First-principles data

According to r²SCAN, CaNi$_{4}$Zn$_{8}$ (I4/mmm) has a formation energy of -0.27 eV per atom.